First-principles data

tin selenohypodiphosphate (Sn$_2$P$_2$Se$_6$) (space group P2$_1$/c, monoclinic), H interstitial, optimal growth conditions for forming the defect by r²SCAN+rVV10 with HSE06 band edges (remark: further charges may be stable) -> formation energy (charge +1, Fermi level at VBM) 0.53 eV, formation energy (charge -1, Fermi level at VBM) 2.44 eV
TaFe4Al (space group F-43m) by r²SCAN -> Ta magnetic moment -0.71 μB, Fe magnetic moment 2.29 μB, Al magnetic moment -0.10 μB
ScHf2Rh (space group Immm) by r²SCAN -> Bader volume averaged over Sc sites 11.9 Å^3, Bader volume averaged over Hf sites 20.2 Å^3, Bader volume averaged over Rh sites 27.3 Å^3
Fm-3m Ag(111) on Cmcm ZrGe2(021) by r²SCAN+rVV10 -> work of separation 1.82 J/m², minimum interfacial distance 2.50 Å, work function difference (Ag minus ZrGe$_2$) -0.178 eV
Ta$_4$FeC$_2$ (space group Cmcm, orthorhombic) by r²SCAN -> calculated fundamental gap including spin–orbit effects 0.00 eV
UGeCl6 (space group R-3) by r²SCAN+U -> convex hull distance ΔE$_{hull}$ 66 meV atom⁻¹, mass density 3.82 g/cm³
K$_2$MgZrS$_4$ (space group P2/m, monoclinic) by Hartree-Fock -> Hill shear modulus 28.86 GPa, Hill Young's modulus E$_H$ 71.85 GPa, Hill-averaged Poisson ratio 0.245, polycrystalline P-wave velocity 5.640 km s⁻¹, transverse elastic wave velocity in the polycrystal 3.278 km s⁻¹
La$_2$Rh$_2$In (space group P4/mbm, tetragonal) by r²SCAN -> ω$_p$ 2.74 eV, rms band velocity at the Fermi level 3.45 ×10⁵ m/s, ρ$_{0λ}$ product 24.6 ×10⁻¹⁶ Ω m², lowest Drude plasma frequency 2.36 eV, largest principal value of ω$_p$ 3.36 eV, electrical resistivity times electron mean free path (ρ·λ) for transport along the best axis 16.7 ×10⁻¹⁶ Ω m²
Hf$_4$Ni$_3$Rh (space group Pmm2, orthorhombic) by r²SCAN -> reflectance at 450 nm 50 %, reflectance at 550 nm 53 %, reflectance at 633 nm 57 %, reflectance at 650 nm 57 %
Sr2MnSnO6 (space group I4/m), on the lattice of Sr2TiSnO6 by HSE06 -> calculated band gap 1.71 eV
Hf$_2$ZrTiSe$_8$ (space group C2/m, monoclinic), atomically thin sheet, thickness of 2 layers by HSE12s -> calculated band gap 0.82 eV
bixbyite In2O3 (space group Ia-3), Si on In's site next to a vacancy of In by HSE06 (remark: the host may rearrange around Si_In–v_In(+3); another spin is within 0.1 eV) -> total magnetic moment in charge state +3 1 μB
YMoB$_4$ (space group Pbam, orthorhombic) by GW (G0W0@r²SCAN) -> calculated smallest valence-to-conduction band separation at the same k-point 0.50 eV, quasiparticle weight at the valence band maximum 0.75, QP weight at the CBM 0.77, calculated fundamental gap including spin–orbit effects 0.40 eV, calculated minimum direct band gap with spin-orbit coupling 0.50 eV [measured: band gap = 0.28 eV (resistivity vs temperature)]
Hf2MnPt (space group P4/mmm) by r²SCAN -> elastic constant C$_{11}$ 300 GPa, elastic constant C$_{12}$ 124 GPa, elastic constant C$_{13}$ 134 GPa, elastic constant C$_{33}$ 301 GPa, elastic constant C$_{44}$ 66.5 GPa, elastic constant C$_{66}$ 64.7 GPa
NiPtGe (space group F$\bar{4}$3m, cubic) by LDA -> density of states within about 0.2 eV of the Fermi energy 0.548 states/eV per atom, ⟨v$_F$⟩ 5.298 10⁵ m/s
Bi$_2$SbS$_4$Cl (space group C2/m, monoclinic) by r²SCAN+rVV10 -> cell volume per atom 23.8 Å³ per atom